First-principles data

Calculations on monoclinic Ho4Ni11In20 (C2/m) with DFT (r2SCAN) yield a Ho 5d PDOS at E_F (states/eV/Ho atom) of 0.50, a Ni 3d PDOS at E_F (states/eV/Ni atom) of 0.49, an In 5s PDOS at E_F (states/eV/In atom) of 0.037 and an In 5p PDOS at E_F (states/eV/In atom) of 0.22.

With DFT (r2SCAN), we obtain for Ag3Ga7 (C2/m) an Ag 4d PDOS at E_F (states/eV/Ag atom) of 0.062, a Ga 4s PDOS at E_F (states/eV/Ga atom) of 0.10 and a Ga 4p PDOS at E_F (states/eV/Ga atom) of 0.28.

With DFT (r2SCAN), we obtain for C15 PuRh2 a Pu 6d PDOS at E_F (states/eV/Pu atom) of 0.30, a Pu 5f PDOS at E_F (states/eV/Pu atom) of 1.74 and a Rh 4d PDOS at E_F (states/eV/Rh atom) of 0.59.

With DFT (r2SCAN), we obtain for Ca3Ir2Zn9 (Immm) a Ca 3d PDOS at E_F (states/eV/Ca atom) of 0.48, an Ir 5d PDOS at E_F (states/eV/Ir atom) of 0.57 and a Zn 3d PDOS at E_F (states/eV/Zn atom) of 0.009.